Within r2SCAN+rVV10, PdIn₁₆Ge₁₆Te₄₇ [Cm, monoclinic] is found to have a magnetic moment per formula unit of 0.00 μB. Within PBEsol, Rb₂MnF₅ [P4/mmm, tetragonal] (remark: other calculations of this phase find no net moment) is found to have a total magnetic moment of 4.0 μB per formula unit. NpCr2Ge2 [Immm] was studied in r2SCAN, where its net magnetic moment equals 0.00 μB per formula unit. Within HSE06, Mg₂SnF₆ [P3̄1m, trigonal] is found to have a total spin moment per formula unit of 0.00 μB. Within r2SCAN, LaMg₃Co [P2₁/m, monoclinic] is found to have a total magnetic moment per formula unit of 0.00 μB. Within r2SCAN+U+rVV10, MnBr₂ [Ibam, orthorhombic] is found to have a net moment of 0.00 μB/formula unit. Within MS0, Ni₉ZnBi₂ [P4/mmm, tetragonal] (remark: another spin order may be lower) is found to have a net moment per formula unit of 3.98 μB. Within PBEsol, Sc3PtCd5 [P-6] is found to have a magnetic moment of 0.00 μB/formula unit.